Formula	Space group	Case	Theory	Remark	Calculated band gap [eV]	expt.
Ag2InAlO4	P2/m	-	r2SCAN	-	1.23	-
Sn3Se5 (tin selenide)	P21/m	-	r2SCAN+rVV10	-	0.16	-
Tl2PaCl6 (thallium protactinium chloride)	P21/c	-	HSE06	-	3.31	-
intermetallic FeCo9	P4/m	-	r2SCAN	-	0.00	-
intermetallic Mg2CoNi2Zn5	P4/mbm	-	r2SCAN	-	0.00	-
intermetallic Ir8Ni3	C2/m	2.5 GPa	SOGGA11	-	0.00	-
beryllium oxide	F-43m	-	SCAN+rVV10	-	7.74	BeO (P63mc): band gap 10.59 eV (ground-state structure, not zinc-blende)
Al3B5PSb7	Pmm2	uniaxial [100] strain of -1.6%	HSE06	-	0.00	-
Cs3AuCl2	I4/mmm	-	mBEEF	-	3.17	-
1T-zirconium disulfide	P-3m1	-	r2SCAN-L	-	1.25	band gap 1.7 eV
BaYbI4 (barium ytterbium iodide)	P2/m	-	HSE06	-	2.79	-
Li4PmTb3Te8 (lithium promethium terbium telluride)	R-3m	-	r2SCAN+rVV10	4f levels left out	1.13	-
Mg2ThTe4	Pnma	-	r2SCAN+rVV10	-	0.56	-
K3ClBr2	P-3m1	-	DD-RSH-CAM	-	7.96	-
sodium perrhenate	I41/a	(001) surface plane, film 5.8 angstroms in thickness	GLLB-SC	-	5.92	-
LuB2C2	P4/mbm	-	SCAN	-	0.00	LuB2C2 (phase not stated): band gap 0 eV (a metal, no gap)
ordered HfS1.5Se0.5	Pm	-1.5% biaxial strain parallel to (100)	CAM-B3LYP	-	3.92	-
Ga2AlP3 (gallium aluminum phosphide)	C2	(100) surface plane, film 17.3 angstroms in thickness	HSE06@PBE	-	1.84	-
Sc4GaC2Sb	P-6m2	on the lattice of Sc4SnC2Sb	HSE06	-	0.00	-
LaYMo2N6 (lanthanum yttrium molybdenum nitride)	Amm2	(010)-plane biaxial strain: -2.25%, cell clamped out of plane	HSE06	-	1.55	-
Bi4Ru2O11	P-1	-	HSE06	-	1.35	-
LaPdSb2 (lanthanum palladium antimonide)	P4/nmm	-	rev-vdW-DF2	-	0.00	-
copper nitride	Pm-3m	-	LDA (VWN)	doubtful: the gap is so narrow that the bands may be crossed or inverted	0.14	band gap 1.75 eV
WH	P63/mmc	-4.5% biaxial strain in the (0001) plane, other dimensions held	HSE06	-	0.00	-
Rb2NaAmCl6 (rubidium sodium americium chloride)	C2/m	-	r2SCAN+rVV10	-	0.63	-
PrRhSi (praseodymium rhodium silicide)	P4/nmm	with the lattice vectors of PrCoSi	PBEsol+U	-	0.00	-
ZnIn2SnP4 (zinc indium tin phosphide)	I-42m	-	HSE06	-	1.46	-
AuBr3Ce4N4	Amm2	-	HSE06	-	2.10	-
MgPb2Sn2Se5 (magnesium lead tin selenide)	Imm2	(010) surface plane, film 12.0 angstroms in thickness	TASK	-	1.56	-
Cs3Ba2CeO6 (cesium barium cerium oxide)	C2/m	-	r2SCAN	-	0.00	-
In2GaAlO6 (indium gallium aluminum oxide)	P-6m2	(0001)-plane biaxial strain: +2.4%, cell clamped out of plane	PBEsol	-	1.43	-
Ra2TiSnO6 (radium titanium tin oxide)	Fm-3m	-	G0W0 with spin-orbit coupling	-	4.54	-